According to rev-vdW-DF2, ordered W0.5Mo0.5Se2 (space group P-6m2) (P-6m2 order with 50% unlike pairs) has an energy relative to the P-6m2 order with 0% unlike pairs of -1.091 meV/atom.